Calculated properties

Within PET-MAD-S 1.6 (machine-learned potential), tetragonal HfCdMg2 (space group P4/mmm) is found to have a bulk modulus K of 67 GPa.
Within r²SCAN+rVV10, rhombohedral ordered Ga0.25Al1.75O3 (space group R-3) is found to have a bulk modulus K of 257 GPa.
orthorhombic bismuth pyrotitanate (space group Ima2) was studied in r²SCAN+U, where its bulk modulus K equals 121 GPa.
Within r2SCAN, tetragonal V8Ni (space group I4/mmm) is found to have a bulk modulus K of 200 GPa.
tetragonal CaCoPdSi2 (space group I-4m2) was studied in r2SCAN, where its bulk modulus K equals 110 GPa.
Within PET-OMat-S+D3(BJ) (machine-learned potential), Ga7NP3As3 (space group R3m) is found to have a bulk modulus K of 77 GPa.
Within r2SCAN, monoclinic TiV5C4 (space group C2/m) is found to have a bulk modulus K of 232 GPa.
hexagonal Zr6NiGa2 (space group P-62m) was studied in r2SCAN, where its bulk modulus K equals 114 GPa.
Within r²SCAN+rVV10, orthorhombic Eu2SnS4 (space group Pbam) is found to have a bulk modulus K of 64 GPa.
tetragonal TiV2Mn3 (space group P4/mmm) was studied in r2SCAN, where its bulk modulus K equals 58 GPa.
orthorhombic CoNi (space group Pmma) was studied in r2SCAN, where its bulk modulus K equals 224 GPa.
monoclinic CoFe3Cu (space group P2/m) was studied in EAM (force field), where its bulk modulus K equals 132 GPa.
monoclinic La2Ag3Sn2 (space group C2/m) was studied in r2SCAN, where its bulk modulus K equals 67 GPa.
Within r2SCAN, HoNi4Au (space group F-43m) is found to have a bulk modulus K of 165 GPa.
Within MACE-MPA-0 (machine-learned potential), monoclinic LiVTiSe4 (space group Cm) is found to have a bulk modulus K of 34 GPa.
In experiments on CuAlS2 (I-42d), the bulk modulus is 94 GPa (chalcopyrite). chalcopyrite copper aluminium disulphide was studied in SCAN, where its bulk modulus K equals 90 GPa.